PET-OMAD-S (machine-learned potential) run on GaAlP2 [P-4m2, No. 115] finished: cell volume = 81.17 Å³, number of atoms in the cell = 4
GGA-PBEsol run on InAlB2N4 [Pmm2, No. 25] finished: cell volume = 71.68 Å³, number of atoms in the cell = 8
PET-OMAD-S (machine-learned potential) run on In2Al2PAs3 [P-4m2, No. 115] finished: cell volume = 198.1 Å³, number of atoms in the cell = 8, volume per atom = 24.76 Å³
r2SCAN meta-GGA run on cubic perovskite BaTiO3 finished: cell volume (5 atoms) = 63.87 Å³, volume per atom = 12.77 Å³
AM05+SOC run on Rb2CaMgAs2 [P-4m2] finished: cell volume = 188.9 Å³, number of atoms in the cell = 6
r2SCANh run on Cu2SiSe3 [Cc] finished: cell volume (Z = 4) = 495.8 Å³
GGA-PBEsol run on Ag3AuTe2 [R32] finished: cell volume (hexagonal axes) = 434.7 Å³, number of atoms in the cell = 18
PET-MAD-S 1.6 (machine-learned potential) run on LaRhAsF [P4/nmm] finished: cell volume (8 atoms) = 141.4 Å³, volume per atom = 17.67 Å³
r2SCAN meta-GGA run on SrFe2O6 [P-31m, No. 162] (remark: not the ground state) finished: cell volume = 110.9 Å³, number of formula units Z = 1
PET-MAD-S 1.6 (machine-learned potential) run on InBPSb [R3m, No. 160] finished: cell volume (hexagonal axes) = 261.0 Å³, number of atoms in the cell = 12
MACE-MPA-0 (machine-learned potential) run on MnIrCoGe [F-43m, No. 216] finished: cell volume = 211.3 Å³, number of atoms in the cell = 16
r2SCAN meta-GGA run on PdAu3 [I4/mmm, No. 139] finished: cell volume (8 atoms) = 135.0 Å³, volume per atom = 16.87 Å³
r2SCAN+rVV10 run on K2NbTlPo4 [I-42m, No. 121] finished: cell volume (Z = 2) = 618.9 Å³
SevenNet-l3i5 (machine-learned potential) run on Cu2PdSn [Fm-3m, No. 225] finished: cell volume (16 atoms) = 241.6 Å³
GGA-PBEsol run on YNi4Si [Cmmm, No. 65] finished: cell volume = 157.5 Å³, number of formula units Z = 2
r2SCAN+rVV10 run on Ba2ZnSbAs [P21/m, No. 11] finished: cell volume (Z = 2) = 345.4 Å³
GGA-PBEsol run on ZnAlNO [Pmc21, No. 26] finished: cell volume (8 atoms) = 88.46 Å³
r2SCAN meta-GGA run on Mg2VPt9 [P4/mmm, No. 123] finished: cell volume = 179.6 Å³, number of formula units Z = 1
r2SCAN+D3(BJ)-ATM+SOC run on InGa2BP4 [Cm] finished: cell volume = 303.6 Å³, number of formula units Z = 2
r2SCANh run on AlNb3O6 [P6322, No. 182] finished: cell volume = 217.4 Å³, number of atoms in the cell = 20
rVV10 run on As2Se3 [C2/m, No. 12] finished: cell volume = 501.3 Å³, number of formula units Z = 4
GGA-PBEsol run on BaNb2O6 [Pbcn, No. 60] finished: cell volume (Z = 4) = 517.4 Å³, volume per atom = 14.37 Å³
GGA-PBEsol run on YScB2N4 [P4/mmm, No. 123] finished: cell volume = 85.31 Å³, number of formula units Z = 1
EAM (force field) run on Co5PdNi2 [R3m, No. 160] finished: cell volume (hexagonal axes) = 280.3 Å³, number of atoms in the cell = 24